{"compound": "Mo3Rh", "space_group": "No. 223", "method": "PET-MAD-S 1.6 (machine-learned potential)", "Voigt–Reuss–Hill shear modulus [GPa]": 96.44, "E_Hill [GPa]": 250.3, "single-crystal elastic constant C11 [GPa]": 393.4, "single-crystal elastic constant C12 [GPa]": 112.6, "single-crystal elastic constant C44 [GPa]": 74.69, "ω_max(Γ) of the simulation cell [cm-1]": 214.9}